Simulation summary

Calculations on cubic K2SiH6 with r2SCAN+rVV10 yield a magnetic moment of 0.00 μB per formula unit.
Calculations on Mg4TeSe2S [R-3m] with r2SCAN+rVV10 yield a total magnetic moment per formula unit of 0.00 μB.
With r2SCAN+rVV10, we obtain for Y5GaS4 [Cmcm] a total magnetic moment of 0.00 μB per formula unit.
With r2SCAN, we obtain for CoNi2AlSi5 [C2/c] a magnetic moment of 0.00 μB/formula unit.